Computed values

1. hexagonal UIr$_{3}$B$_{2}$ in P6/mmm, +1.5% uniaxial strain along [0001], other dimensions held: PET-OMat-S (machine-learned potential) (remark: without LO-TO splitting) maximum zone-center phonon frequency (no LO-TO splitting) 638 cm^-1
2. monoclinic AgPd$_{3}$Cl$_{8}$ in C2/m: r2SCAN+rVV10 formation enthalpy -0.64 eV/atom
3. TiW3N4 in C2: DFT (r2SCAN) density 13.65 g cm⁻³, cohesion energy 6.68 eV/atom, DOS at the Fermi level 0.38 per eV per atom
4. trigonal CsPdO$_{6}$Br in P312: DFT (LDA) (remark: doubtful: it includes the strain energy of another functional's geometry) formation enthalpy -0.58 eV/atom
5. monoclinic titanium trisulfide in P2$_{1}$/m, point defect $\mathrm{Se_{S}}$, site 2e at 0.62 0.25 0.83, in the growth that favours it most: r2SCAN+rVV10 with HSE06 band edges defect formation energy of the 0 charge state for E$_{F}$ at the valence band edge 0.24 eV
6. tetragonal ordered Hf$_{0.5}$Ti$_{0.5}$N in I4$_{1}$/amd: r2SCAN+rVV10 theoretical VBM–CBM gap 0.00 eV
7. tetragonal Mg$_{2}$Au$_{2}$Ag (100) surface in P4/mbm, 11.2 Å film: hybrid DFT (HSE06) (remark: doubtful: it includes the strain energy of another functional's geometry) surface energy σ 1.10 J m⁻²
8. Ca2ZrVO6 in P21/c: r2SCAN+U avg. Bader charge (Ca) 1.60 e, avg. Bader charge (Zr) 2.61 e, avg. Bader charge (V) 2.25 e, avg. Bader charge (O) -1.34 e
9. Fe5Pb in Cmmm: PET-OMat-S (machine-learned potential) mean atomic volume 13.8 Å³ per atom
10. monoclinic ordered Sn$_{0.2}$Ge$_{0.8}$Te in Cm: DFT (PBEsol) hole effective mass (harmonic mean over directions) 0.076 m_0
11. tetragonal LaCeOs$_{2}$P$_{2}$O$_{2}$ in P4mm: DFT (r2SCAN) N_5d(E$_{F}$) of La in states/(eV·La atom) 0.11, N_4f(E$_{F}$) of La in states/(eV·La atom) 0.031, N_5d(E$_{F}$) of Ce in states/(eV·Ce atom) 0.11, N_4f(E$_{F}$) of Ce in states/(eV·Ce atom) 2.68, N_5d(E$_{F}$) of Os in states/(eV·Os atom) 0.47, N_3p(E$_{F}$) of P in states/(eV·P atom) 0.12
12. orthorhombic Cs$_{2}$Cu$_{2}$ZrSe$_{4}$ in C222: r2SCAN+rVV10 V$_{zz}$ at the Cs nucleus -5.13 ×10²¹ V/m², EFG asymmetry parameter η at the Cs site 0.01, magnitude of the Cs quadrupole coupling constant 0.425 MHz, Cs NQR frequency ν$_{NQR}$ (highest line) 0.091 MHz, V$_{zz}$ at the Zr nucleus 4.57 ×10²¹ V/m², EFG asymmetry parameter η at the Zr site 0.04
13. orthorhombic MgB$_{2}$C$_{2}$ in Pnnm, at 600 K: DFT (r2SCAN) phonon thermal conductivity 30 W/m·K, phonon thermal conductivity of the isotopically pure crystal 33 W/m·K, κ$_{ph}$ with boundary scattering for 100 nm grains 25 W/m·K, phonon thermal diffusivity 8.4 mm²/s, isochoric heat capacity per unit volume 3.57 MJ/(m³ K), anharmonic phonon line width in % of frequency (heat-capacity-weighted average) 1.7
14. tetragonal ordered Ba$_{0.8}$Sr$_{0.2}$Br$_{2}$ in I4/m: r2SCAN+rVV10 magnitude of the Sr quadrupole coupling constant 0.073 MHz, Sr NQR frequency ν$_{NQR}$ (highest line) 0.012 MHz
15. hexagonal BABF in P$\bar{6}$2c: DFT (r2SCAN) Fröhlich coupling constant α for electrons 3.17, binding energy of the electron polaron 164 meV, polaronic electron mass 0.90 m_0, dimensionless Fröhlich hole–phonon coupling constant 13.0, average energy of the polar longitudinal-optic modes 49 meV
16. orthorhombic Cr$_{3}$NiB$_{3}$ in Cmcm: DFT (r2SCAN) maximum local spin magnetic moment μ$_{spin}$ within a sphere 1.41 Bohr magnetons
17. monoclinic barium azide in P2$_{1}$/m: r2SCANh formation enthalpy -0.21 eV/atom; vs measured: formation enthalpy -5.3 kcal/mol
18. orthorhombic scandium niobate in Cmc2$_{1}$: PET-MAD-S 1.6 (machine-learned potential) wavenumber of the lowest-lying optical phonon at the Brillouin zone centre (negative if imaginary) 25.30 cm^-1
19. orthorhombic FePd$_{3}$Cu in Cmcm: hybrid DFT (HSE06) formation enthalpy -0.33 eV/atom
20. a-(ZrO$_{2}$)$_{0.637}$(TiO$_{2}$)$_{0.246}$(Y$_{2}$O$_{3}$)$_{0.117}$: r2SCAN with HSE06's shift (remark: a learned potential made the glass) theoretical Tauc band gap 4.434 eV, real part of the refractive index at 633 nm 2.179
21. double perovskite Ba$_{2}$MgMoO$_{6}$: r2SCAN+U shear modulus G 82 GPa, modulus of elasticity 204 GPa
22. trigonal zirconium diselenide in P$\bar{3}$m1, substitutional vanadium impurity at the Zr site: the study of a defect in HSE06 (with r2SCAN+rVV10's lattice and size correction) defect acceptor ionization energy E$_{A}$ − E$_{V}$ calculated with HSE06 0.01 eV, distance of the deepest charge transition level from the closer band edge, calculated with HSE06 0.01 eV
23. hexagonal Sr$_{2}$(NO$_{3}$)(OH)$_{3}$ in P$\bar{6}$2m, point defect $\mathrm{Pm_{Sr}}$: hybrid DFT (HSE06) (remark: further charges may be stable; 4f levels left out) (1+/0) defect level above the top of the valence band 4.09 eV, (1+/0) defect level below the bottom of the conduction band 0.66 eV
24. orthorhombic Ti$_{2}$Pt$_{3}$Si$_{4}$ in Cmce: DFT (r2SCAN) plasma energy 2.45 eV, root-mean-square Fermi velocity 2.67 ×10⁵ m/s, product of resistivity and mean free path 26.3 ×10⁻¹⁶ Ω m², ω$_{p}$,min 1.79 eV, largest principal plasma frequency 3.03 eV, product of bulk resistivity and mean free path (ρ$_{0λ}$) along the optimal axis 20.3 ×10⁻¹⁶ Ω m²